r2SCAN+D3(BJ)-ATM predicts that Al2Se5 in I4/m (+1% biaxial strain in the (001) plane, other dimensions held) has a lowest optical phonon frequency at Γ (imaginary shown as negative) of 96.25 cm⁻¹, an average high-frequency dielectric constant of 8.299, an isotropically averaged refractive index n(λ → ∞) of 2.881 and an extraordinary minus ordinary refractive index of -0.731. r2SCAN + spin-orbit coupling predicts that Fe5 Mn1 Rh6 in No. 65 has a spin magnetization of 1.95 T. r²SCAN predicts that Bi8 La10 O27 in No. 1 has a ρ of 7.10 g/cm^3, an energy above the lowest-energy combination of other phases of 3 meV atom⁻¹ and a cohesive energy Ec of 5.65 eV/atom. r²SCAN predicts that the (001) surface of Au4In in C2/m (ending in In over Au and, on the other side, ending in Au over Au and Au) has a γ_avg of 0.94 J/m² and a directionally averaged mean tensile surface stress f of 1.3 N/m. r2SCAN+rVV10 predicts that C4H14CuK2N6O8 in No. 14 has a mean net atomic charge of K from Bader analysis of 0.88 e, a mean net atomic charge of Cu from Bader analysis of 1.10 e, a mean net atomic charge of C from Bader analysis of 1.95 e, a mean net atomic charge of O from Bader analysis of -1.29 e, a mean net atomic charge of N from Bader analysis of -1.30 e and a mean net atomic charge of H from Bader analysis of 0.53 e. HSE gives Co1 O5 Sr2 Tl1 in No. 36 a maximum absolute local magnetic moment on Co (atomic-sphere integration) of 2.83 μ_B and a maximum absolute local magnetic moment on O (atomic-sphere integration) of 0.33 μ_B. r2SCAN+rVV10 gives Cs4 O4 Pa1 in No. 12 a number of electrons outside the atoms per formula unit of 0.18. r2SCAN+rVV10 predicts that C2H2Cl2Cu2N3 in No. 52 has a rate of change of the band gap with pressure of 7.0 meV/GPa, a calculated dE_g/d ln V of -0.24 eV, a calculated change in the smallest direct energy gap per unit volumetric strain of 0.07 eV, a normalized volume derivative of the magnetic moment, (V/M)(dM/dV) of 0.10 and a bulk modulus of 34.4 GPa. r2SCAN+rVV10 with HSE06 band edges predicts that Cmce Ba2PdF6(100) on P63/mmc BaAgP(10-10) has a valence band discontinuity ΔEv (positive if higher in Ba2PdF6) of -3.19 eV and a conduction band discontinuity ΔEc (positive if higher in Ba2PdF6) of 0.0968 eV. r2SCAN+rVV10 with HSE06 band edges predicts that LiCoO2(10-14) covered by PbClF(001) has a valence band discontinuity ΔEv (positive if higher in PbClF) of -1.83 eV. r²SCAN predicts that ZrTi2Pd4As4 in Pm has an EFG Vzz (Zr) of -3.01 ×10²¹ V/m², an asymmetry parameter of the electric field gradient at Zr of 0.26, a magnitude of CQ(Zr) of 12.8 MHz and a highest Zr NQR frequency of 3.79 MHz. r2SCAN+rVV10 gives the (110) surface of Ti2MnIn in P4/mmm (4.3 Å film) a surface energy per unit area of 2.00 J/m².